Calculated properties

1. CON6 (Pnma): r²SCAN+rVV10 average Bader volume of C 4.2 Å^3, average Bader volume of O 16.7 Å^3, average Bader volume of N 13.6 Å^3
2. AmOF (R-3m): DFT-r2SCAN average Bader volume of Am 17.5 Å^3, average Bader volume of O 13.8 Å^3, average Bader volume of F 12.9 Å^3
3. TlSeO2F (P21/m): r²SCAN+rVV10 average Bader volume of Tl 29.6 Å^3, average Bader volume of Se 15.0 Å^3, average Bader volume of O 16.6 Å^3, average Bader volume of F 15.7 Å^3
4. intermetallic Ti4NiZn (P4/mmm): DFT-r2SCAN average Bader volume of Ni 18.0 Å^3, average Bader volume of Zn 19.2 Å^3
5. intermetallic LaYBi2 (R-3m): r²SCAN+rVV10 average Bader volume of La 24.7 Å^3, average Bader volume of Y 17.9 Å^3, average Bader volume of Bi 46.1 Å^3
6. PbBiInCl6 (lead bismuth indium chloride) (P-31c): r²SCAN+rVV10 average Bader volume of Pb 24.6 Å^3, average Bader volume of Bi 20.4 Å^3, average Bader volume of In 31.3 Å^3, average Bader volume of Cl 35.2 Å^3
7. intermetallic Nb5Al3 (I4/mcm): DFT-r2SCAN average Bader volume of Nb 18.2 Å^3
8. Fe2Pd8Sb (iron palladium antimonide) (C2/m): DFT-r2SCAN average Bader volume of Fe 10.7 Å^3, average Bader volume of Pd 15.9 Å^3, average Bader volume of Sb 17.1 Å^3
9. K3Ag2SnCl9 (potassium silver tin chloride) (P-3m1): r²SCAN+rVV10 average Bader volume of K 24.2 Å^3, average Bader volume of Ag 17.5 Å^3, average Bader volume of Sn 13.1 Å^3, average Bader volume of Cl 32.0 Å^3
10. ordered Ge0.0625Si0.9375 (P1): DFT-r2SCAN average Bader volume of Ge 23.1 Å^3, average Bader volume of Si 20.1 Å^3
11. Ba8Hf3Sb4O24 (I4/mmm): DFT-r2SCAN average Bader volume of Ba 21.9 Å^3, average Bader volume of Hf 9.9 Å^3, average Bader volume of Sb 8.9 Å^3, average Bader volume of O 13.6 Å^3
12. C12H11ClN4O4 (P-1): r²SCAN+rVV10 average Bader volume of C 9.0 Å^3, average Bader volume of H 5.1 Å^3, average Bader volume of O 16.7 Å^3, average Bader volume of N 13.0 Å^3, average Bader volume of Cl 27.9 Å^3
13. C10H15N5O4 (P21): r²SCAN+rVV10 average Bader volume of C 7.1 Å^3, average Bader volume of H 4.5 Å^3, average Bader volume of O 15.9 Å^3, average Bader volume of N 15.0 Å^3
14. intermetallic Ta6RhPt5 (Immm): DFT-r2SCAN average Bader volume of Ta 13.5 Å^3, average Bader volume of Rh 16.7 Å^3, average Bader volume of Pt 19.0 Å^3
15. Ni5AlP (nickel aluminum phosphide) (P4/mmm): DFT-r2SCAN average Bader volume of Ni 12.2 Å^3, average Bader volume of Al 5.2 Å^3, average Bader volume of P 12.4 Å^3
16. Rb2NiI5 (rubidium nickel iodide) (I4mm): r²SCAN+U+rVV10 average Bader volume of Rb 29.8 Å^3, average Bader volume of Ni 14.0 Å^3, average Bader volume of I 47.8 Å^3
17. C15H8Cl5NO (P-1): r²SCAN+rVV10 average Bader volume of C 9.4 Å^3, average Bader volume of H 6.6 Å^3, average Bader volume of O 13.8 Å^3, average Bader volume of N 22.5 Å^3, average Bader volume of Cl 27.8 Å^3
18. Rb2PtO2 (rubidium platinum oxide) (I4/mmm): DFT-r2SCAN average Bader volume of Rb 26.9 Å^3, average Bader volume of Pt 30.4 Å^3, average Bader volume of O 17.8 Å^3
19. ScCuAs2 (scandium copper arsenide) (I4/mmm): DFT-r2SCAN average Bader volume of Sc 11.1 Å^3, average Bader volume of Cu 12.6 Å^3, average Bader volume of As 22.1 Å^3
20. Sc5GaS4 (scandium gallium sulfide) (I4/m): DFT-r2SCAN average Bader volume of Sc 11.0 Å^3, average Bader volume of Ga 28.0 Å^3, average Bader volume of S 25.2 Å^3
21. C2H3N (Cmc21): r²SCAN+rVV10 average Bader volume of C 9.5 Å^3, average Bader volume of H 5.6 Å^3, average Bader volume of N 20.6 Å^3
22. PuPO4 (P21/c): r²SCAN+U average Bader volume of Pu 17.3 Å^3, average Bader volume of P 2.7 Å^3, average Bader volume of O 13.5 Å^3
23. intermetallic Ce5Mg41 (I4/m): DFT-r2SCAN average Bader volume of Ce 29.8 Å^3, average Bader volume of Mg 23.2 Å^3
24. mitrofanovite Pt3Te4 (R-3m): r²SCAN+rVV10 average Bader volume of Pt 20.2 Å^3, average Bader volume of Te 26.3 Å^3
25. Na2Sn3F8 (P1): DFT-r2SCAN average Bader volume of Na 8.7 Å^3, average Bader volume of Sn 25.7 Å^3, average Bader volume of F 16.4 Å^3
26. Na4Mg3H10 (I4/mmm): DFT-r2SCAN average Bader volume of Na 9.8 Å^3, average Bader volume of Mg 5.6 Å^3, average Bader volume of H 14.2 Å^3
27. C8H10N8O4Zn2 (C2/c): r²SCAN+rVV10 average Bader volume of Zn 11.3 Å^3, average Bader volume of C 6.9 Å^3, average Bader volume of O 16.8 Å^3, average Bader volume of N 14.8 Å^3, average Bader volume of H 5.2 Å^3
28. Cu2RhO2(SeO4) (C2/c): r²SCAN+U average Bader volume of Cu 11.5 Å^3, average Bader volume of Rh 11.1 Å^3, average Bader volume of Se 8.4 Å^3, average Bader volume of O 11.4 Å^3
29. Bi3AlTe6 (bismuth aluminum telluride) (Cmc21): r²SCAN+rVV10 average Bader volume of Bi 27.5 Å^3, average Bader volume of Al 8.9 Å^3, average Bader volume of Te 41.9 Å^3
30. ordered In0.5Ga0.5F2 (Cmcm): DFT-r2SCAN average Bader volume of In 29.1 Å^3, average Bader volume of Ga 6.5 Å^3, average Bader volume of F 14.6 Å^3
31. ScPd5 (Cmmm): DFT-r2SCAN average Bader volume of Sc 9.7 Å^3, average Bader volume of Pd 16.6 Å^3
32. intermetallic Ti2Pt9Au (P4/mmm): DFT-r2SCAN average Bader volume of Ti 8.7 Å^3, average Bader volume of Pt 16.7 Å^3, average Bader volume of Au 16.1 Å^3